Crystal & Space group & System & Functional & Remark & Result & measured \\
\hline
TiMoSSe3 & P3m1 & -0.8% biaxial strain parallel to (0001) & PBEsol+DMFT & doubtful: differences from other cells or methods may come from unequal k-meshes, smearings or other settings & Sommerfeld constant 2.478 mJ/(mol K²) & - \\
Sr3Ru2O7 & I4/mmm & - & r²SCAN & - & hull distance 6 meV per atom; E_coh per atom 5.38 eV atom⁻¹; electronic density of states at the Fermi level N(EF) 0.18 per eV per atom; band value of the electronic specific heat coefficient 4.9 mJ/(mol K²); density 6.08 g/cm^3 & Sr3Ru2O7 (Ccce): Sommerfeld coefficient 220 mJ/(mol K²) (specific heat) \\
YNiAuSi2 & I-4m2 & - & r²SCAN & - & hull distance 49 meV per atom; E_coh per atom 5.01 eV atom⁻¹; electronic density of states at the Fermi level N(EF) 0.35 per eV per atom; band value of the electronic specific heat coefficient 4.10 mJ/(mol K²); density 8.06 g/cm^3; E_form (SOC) -0.723 eV atom⁻¹ & - \\
Ni3C & P6322 & - & PBEsol+DMFT & - & Sommerfeld constant 7.404 mJ/(mol K²) & - \\